monoclinic Ga3NPAs [Cm] by PET-MAD-S 1.6 (machine-learned potential) => unit cell volume (Z = 2) 210.9 Å³